r²SCAN+rVV10 run on trigonal TlCoTe2 in P-3m1 finished: volume of the unit cell (4 atoms) = 100.8 Å³, volume per atom = 25.21 Å³
MACE-MPA-0 (machine-learned potential) run on orthorhombic Ti3MoCN3 in Amm2 finished: volume of the unit cell = 156.2 Å³, number of formula units Z = 2, volume per atom = 9.763 Å³
HSEsol run on monoclinic In3NAsSb in Cm finished: volume of the unit cell (Z = 2) = 298.4 Å³, volume per atom = 24.87 Å³
BLYP run on Al4NSb3 in Cm finished: volume of the unit cell (16 atoms) = 436.8 Å³
r²SCAN+rVV10 run on trigonal In2TiS2 in P-3m1 finished: volume of the unit cell = 109.1 Å³, number of atoms in the cell = 5, volume per atom = 21.83 Å³
r²SCAN run on tetragonal CeNb4Ru5 in P4/m finished: volume of the unit cell (10 atoms) = 167.0 Å³
PBEsol run on orthorhombic Ti2NbGe6 in C222 finished: volume of the unit cell (Z = 2) = 280.7 Å³
PBEsol run on Pb3Ti4O12 in R-3 finished: volume of the unit cell (hexagonal axes, 57 atoms) = 774.6 Å³